Calculated properties

| formula | symmetry | functional | result |
|---|---|---|---|
| Ca2OsH6 | Fm-3m | PBEsol | unit-cell volume 365.1 Å³; number of atoms in the cell 36 |
| MgCdO2 | R3m | PET-MAD-S 1.6 (machine-learned potential) | conventional cell volume (hexagonal axes) 167.2 Å³; number of formula units Z 3; volume per atom 13.93 Å³ |
| CaSnSr | Pnma | HSE06 | conventional cell volume 422.3 Å³; number of formula units Z 4 |
| CuAuZnGeSe4 | I-4 | PET-MAD-S 1.6 (machine-learned potential) | cell volume (Z = 2) 369.9 Å³; volume per atom 23.12 Å³ |
| CdZnS2 | P-4m2 | LDA | unit-cell volume (4 atoms) 83.86 Å³; volume per atom 20.96 Å³ |
| BaAuAs | P63/mmc | r2SCAN | unit cell volume 165.4 Å³; number of atoms in the cell 6 |
| Li$_{2}$NbO$_{6}$Ta | R$\bar{3}$ | vdW-DF | cell volume V (hexagonal axes) 334.7 Å³; number of formula units Z 3 |
| S$_{3}$SeW$_{2}$ | P3m1 | rev-vdW-DF2 | unit cell volume 112.6 Å³; number of formula units Z 1; volume per atom 18.77 Å³ |
| O$_{6}$Pb$_{2}$SbY | C2/m | HSE06 | volume of the conventional unit cell (20 atoms) 285.7 Å³ |
| Hf5Fe4Pd | P4/mmm | r2SCAN | cell volume V (Z = 1) 157.8 Å³; volume per atom 15.78 Å³ |
| Cl$_{6}$Fe$_{2}$Ni | C2/c | r²SCAN+U+rVV10 | unit cell volume (Z = 4) 756.7 Å³; volume per atom 21.02 Å³ |
| GaH$_{4}$InNa$_{2}$ | Amm2 | r2SCAN | unit cell volume 258.2 Å³; number of formula units Z 2; volume per atom 16.14 Å³ |
| MgZn3O4 | Amm2 | rev-vdW-DF2 | unit cell volume 203.7 Å³; number of formula units Z 2; volume per atom 12.73 Å³ |
| Nb$_{2}$S$_{8}$SnTi | P$\bar{1}$ | rVV10 | cell volume V (12 atoms) 256.9 Å³; volume per atom 21.41 Å³ |
| Ba5Sr2Au2 | P-3m1 | PBEsol | volume of the conventional unit cell 438.7 Å³; number of atoms in the cell 9 |
| ThMn3Au2 | P6/mmm | r2SCAN | unit cell volume 116.9 Å³; number of atoms in the cell 6 |